compound & symmetry & functional & result \\
\hline
AlB2-type VB2 & P6/mmm & r2SCAN & cell volume 23.31 Å³; number of formula units Z 1 \\
H$_3$OCl & R3m & PBEsol+D3(BJ) & cell volume (hexagonal axes) 163.6 Å³; number of formula units Z 3 \\
Cu$_2$Ni & Fm$\bar{3}$m & PBE & cell volume 164.8 Å³; number of atoms in the cell 12; volume per atom 13.74 Å³ \\
Al$_4$N$_3$P & P$\bar{4}$3m & r2SCAN & cell volume (8 atoms) 100.5 Å³ \\